## tetragonal CsRbWO4 [I-4]
DFT (PBEsol) results
cell volume (Z = 2): 425.2 Å³
volume per atom: 30.37 Å³

## orthorhombic RuNiCu5Al [Pmm2]
SevenNet-l3i5 (machine-learned potential) results
cell volume: 98.98 Å³
number of formula units Z: 1

## monoclinic In3GaSe3S [Cm]
MACE-MPA-0+D3(BJ) (machine-learned potential) results
cell volume: 449.7 Å³
number of formula units Z: 2

## HZO [Pc]
MACE-MPA-0 (machine-learned potential) results
cell volume (12 atoms): 138.5 Å³
volume per atom: 11.54 Å³